{"formula": "K3GdI3Cl3", "sg": "R3", "xc": "r2SCAN+rVV10", "remark": "the magnetic order is undecided", "maximum local magnetic moment [Bohr magnetons]": 6.95, "magnetization [T]": 0.21, "magnetic energy difference ΔE = E_other − E_FM (lowest-energy other order) [meV per magnetic atom]": 0.0}
{"formula": "Ag₂CuO(SeO₃)", "sg": "Pc, monoclinic", "xc": "r2SCAN+rVV10", "maximum local magnetic moment [Bohr magnetons]": 0.58, "magnetization [T]": 0.00, "magnetic energy difference ΔE = E_other − E_FM (lowest-energy other order) [meV per magnetic atom]": -47}
{"formula": "WBO₃", "sg": "R3̄c, rhombohedral", "xc": "r2SCAN", "maximum local magnetic moment [Bohr magnetons]": 1.48, "magnetization [T]": 0.00, "magnetic energy difference ΔE = E_other − E_FM (lowest-energy other order) [meV per magnetic atom]": -49}
{"formula": "Mn₅Ge", "sg": "Cmmm, orthorhombic", "xc": "r2SCAN", "remark": "the magnetic order is undecided", "maximum local magnetic moment [Bohr magnetons]": 3.72, "magnetization [T]": 0.33, "magnitude of the spin polarisation P at the Fermi energy [%]": 2}
{"formula": "CoMoF₇", "sg": "Imma, orthorhombic", "xc": "HSE06+D3", "maximum local magnetic moment [Bohr magnetons]": 2.60, "magnetization [T]": 0.00, "magnetic energy difference ΔE = E_other − E_FM (lowest-energy other order) [meV per magnetic atom]": -2}
{"formula": "Li18PtTa17O36", "sg": "P3m1", "xc": "r2SCAN", "maximum local magnetic moment [Bohr magnetons]": 0.07}